r2SCANh predicts that Ta2Te2O11 (C2/c) has a unit cell volume (Z = 4) of 699.0 Å³.
PET-OMat-S (machine-learned potential) gives MgCaSeTe (R3m) a unit cell volume (hexagonal axes, 12 atoms) of 318.6 Å³.
HSE06 gives LiMgBa6 (I4/mmm) a unit cell volume of 889.3 Å³ and a number of formula units Z of 2.
r2SCAN gives Ca4Lu2O7 (R-3m) a unit cell volume (hexagonal axes) of 526.1 Å³, a number of atoms in the cell of 39 and a volume per atom of 13.49 Å³.